Simulation summary

With r²SCAN, we obtain for W2BeB (#38) (remark: −1.34 eV on another face) an adsorption energy of NH3 by r2SCAN of -1.09 eV.